Computed values

Task: estimate the rev-vdW-DF2 result for niningerite (MgS).
Answer: shear modulus (isotropic average) 54.9 GPa, orientation-averaged Young's modulus 133 GPa, polycrystalline Poisson's ratio ν 0.210, elastic modulus C11 148 GPa, elastic modulus C12 40.4 GPa and elastic modulus C13 40.4 GPa